Computed values

When K$_3$GeSe$_3$ (space group C2/m, No. 12) (T = 300 K) is calculated with r²SCAN+rVV10, the median heat-carrier MFP is 7.0 nm, the median phonon group velocity (heat-carrying modes) is 1.7 km s⁻¹ and the median lifetime of heat-carrying phonons is 3.7 ps.
We ran r2SCAN on low-temperature Ru$_2$Ge$_3$ (T = 300 K) and found that its median heat-carrier MFP is 32 nm, its median phonon group velocity (heat-carrying modes) is 2.9 km s⁻¹ and its median lifetime of heat-carrying phonons is 11 ps.
We ran r2SCAN on GaP (space group P4$_2$/mnm, No. 136) (T = 600 K) and found that its median heat-carrier MFP is 210 nm, its median phonon group velocity (heat-carrying modes) is 3.1 km s⁻¹ and its median lifetime of heat-carrying phonons is 60 ps.
When TiGeMoO$_6$ (space group P$\bar{3}$1c, No. 163) (T = 600 K) is calculated with r²SCAN+U, the median heat-carrier MFP is 12 nm, the median phonon group velocity (heat-carrying modes) is 3.9 km s⁻¹ and the median lifetime of heat-carrying phonons is 2.8 ps.
We ran r²SCAN+rVV10 on KLaSiSe$_4$ (space group P2$_1$, No. 4) (T = 600 K) and found that its median heat-carrier MFP is 6.0 nm, its median phonon group velocity (heat-carrying modes) is 1.6 km s⁻¹ and its median lifetime of heat-carrying phonons is 3.4 ps.
When Ca$_2$TeO$_5$ (space group C2/c, No. 15) (T = 300 K) is calculated with r2SCAN, the median heat-carrier MFP is 25 nm, the median phonon group velocity (heat-carrying modes) is 3.5 km s⁻¹ and the median lifetime of heat-carrying phonons is 6.0 ps.
We ran r²SCAN+rVV10 on Al$_2$BiAs (space group I$\bar{4}$2d, No. 122) (T = 600 K) and found that its median heat-carrier MFP is 170 nm, its median phonon group velocity (heat-carrying modes) is 2.1 km s⁻¹ and its median lifetime of heat-carrying phonons is 69 ps.
We ran r²SCAN+rVV10 on RbBaPS4 (space group Pnma) (at 300 K) and found that its median heat-carrier MFP is 4.8 nm, its median phonon group velocity (heat-carrying modes) is 1.6 km s⁻¹ and its median lifetime of heat-carrying phonons is 3.1 ps.
When SrCaGaGeN (space group P2$_1$/m, No. 11) (T = 300 K) is calculated with r2SCAN, the median heat-carrier MFP is 35 nm, the median phonon group velocity (heat-carrying modes) is 2.6 km s⁻¹ and the median lifetime of heat-carrying phonons is 12 ps.
When wolframite-type MgWO$_4$ (space group P2/c, No. 13) (T = 600 K) is calculated with r2SCAN, the median heat-carrier MFP is 11 nm, the median phonon group velocity (heat-carrying modes) is 2.9 km s⁻¹ and the median lifetime of heat-carrying phonons is 3.7 ps.
We ran r²SCAN+U on MnVO(PO$_4$) (space group P$\bar{1}$, No. 2) (T = 600 K) and found that its median heat-carrier MFP is 17 nm, its median phonon group velocity (heat-carrying modes) is 3.2 km s⁻¹ and its median lifetime of heat-carrying phonons is 4.8 ps.
We ran r2SCAN on Ti$_7$SiN$_8$ (space group Fm$\bar{3}$m, No. 225) (T = 300 K) and found that its median heat-carrier MFP is 77 nm, its median phonon group velocity (heat-carrying modes) is 5.3 km s⁻¹ and its median lifetime of heat-carrying phonons is 14 ps.